DFT results

formula	symmetry	system	theory	remark	result	experimental value
rhombohedral Rb3KV4F24	R-3	-	DFT (r2SCAN)	-	ρ_calc 3.34 g/cm³; E_compound − E_competing phases 1 meV/atom; E_coh 4.42 eV atom⁻¹	-
Mg15Ni7Al8O15	P4/mmm	-	DFT (PBEsol)	-	ρ_calc 4.42 g/cm³; E_compound − E_competing phases 39 meV/atom; DOS(EF) 0.12 per eV per atom	-
rhombohedral Bi2Sb2S3	R-3m	NSP calculation	r2SCAN+D4	-	ρ_calc 6.42 g/cm³; DOS(EF) 0.027 per eV per atom	-
orthorhombic V12Al3Sn	Pmmm	-	DFT (r2SCAN)	-	ρ_calc 5.89 g/cm³	-
a-Al0.93Ti0.07O1.53	-	-	r2SCAN+rVV10	a learned potential made the glass	volumetric mass density 3.228 g/cm³; Young's modulus 157.801 GPa; mean cation coordination number 4.664; bond length averaged over all bonds 1.822 Å; formation energy per atom -3.228 eV atom⁻¹	-
ringwoodite (Mg2SiO4)	-	-	DFT (r2SCAN)	-	ρ_calc 3.57 g/cm³; E_coh 5.80 eV atom⁻¹	density = 3.563 g/cm³ (ringwoodite, anhydrous)
cubic AuSn3	Im-3	-	DFT (r2SCAN)	-	ρ_calc 8.24 g/cm³; E_coh 3.32 eV atom⁻¹; DOS(EF) 0.468 per eV per atom	-
InAlO3	P63/mmc	-	DFT (r2SCAN)	-	ρ_calc 5.80 g/cm³; E_coh 5.45 eV atom⁻¹	-
BaPtGe	P213	-	DFT (r2SCAN)	-	ρ_calc 8.59 g/cm³; E_compound − E_competing phases -177 meV/atom; E_coh 4.89 eV atom⁻¹; DOS(EF) 0.20 per eV per atom	-
triclinic La13Ga2	P-1	-	DFT (r2SCAN)	-	ρ_calc 6.19 g/cm³; E_compound − E_competing phases 44 meV/atom; E_coh 3.94 eV atom⁻¹	-
NiAs2S4	Pnma	-	r2SCAN+rVV10	-	ρ_calc 3.88 g/cm³; E_compound − E_competing phases 41 meV/atom; E_coh 3.58 eV atom⁻¹	-
GeAsSe	Pnna	-	r2SCAN+rVV10	-	ρ_calc 4.88 g/cm³; E_compound − E_competing phases -23 meV/atom; E_coh 3.48 eV atom⁻¹	density = 5.03 g/cm³ (X-ray density, X-ray diffraction)
amorphous Ge44Sb5Te28Se23	-	-	r2SCAN+rVV10	a learned potential made the glass	volumetric mass density 5.273 g/cm³; Young's modulus 27.622 GPa; mean coordination number (MCN) 2.947; bond length averaged over all bonds 2.636 Å; formation energy per atom -0.019 eV atom⁻¹	-
FeBSe3	P-1	-	r2SCAN+rVV10	-	ρ_calc 4.07 g/cm³; E_compound − E_competing phases 72 meV/atom; E_coh 4.09 eV atom⁻¹	-
cubic Ba26YPO26	Fm-3m	-	r2SCAN0	-	ρ_calc 6.00 g/cm³; E_compound − E_competing phases 39 meV/atom	-
cubic CdSb2	Pa-3	-	DFT (r2SCAN)	-	ρ_calc 6.733 g/cm³; average nearest-neighbor distance 2.855 Å; cell parameter a 7.055 Å; shortest Cd nearest-neighbor distance 2.949 Å	-
trigonal Sr3HfFeRuO9	P3m1	-	DFT (r2SCAN)	-	ρ_calc 6.720 g/cm³; average nearest-neighbor distance 2.099 Å; cell parameter a 5.566 Å; unit-cell parameter c 6.836 Å; average distance between Fe and its 6 nearest neighbours 1.906 Å; average distance between Ru and its 6 nearest neighbours 1.969 Å	-
rhombohedral NaTi8O13	R-3	-	DFT (r2SCAN)	-	ρ_calc 4.25 g/cm³; E_compound − E_competing phases 25 meV/atom; E_coh 6.53 eV atom⁻¹; DOS(EF) 0.36 per eV per atom	-
monoclinic In2SiSe5	P2_1/c	-	r2SCAN+rVV10	-	ρ_calc 4.72 g/cm³; E_coh 3.51 eV atom⁻¹	-
orthorhombic RbLi(BH4)2	Cmc2_1	-	DFT (r2SCAN)	-	ρ_calc 1.62 g/cm³	-
Sc6Hf4C8Te	P2/m	-	DFT (r2SCAN)	-	ρ_calc 6.90 g/cm³; E_compound − E_competing phases 18 meV/atom; E_coh 6.83 eV atom⁻¹; DOS(EF) 0.20 per eV per atom	-
Tb2Ti2O5S2	I4/mmm	-	hybrid DFT (HSE06)	-	ρ_calc 5.70 g/cm³; E_compound − E_competing phases -45 meV/atom	-
monoclinic GeMoO4	Cc	-	DFT (r2SCAN)	-	ρ_calc 6.32 g/cm³; E_compound − E_competing phases 21 meV/atom; E_coh 5.42 eV atom⁻¹	-
N2H2O2	C2/c	-	rev-vdW-DF2	-	ρ_calc 1.86 g/cm³; E_compound − E_competing phases 315 meV/atom	N2H2O2 (solid, P21/c): density = 1.81 g/cm³ (298 K)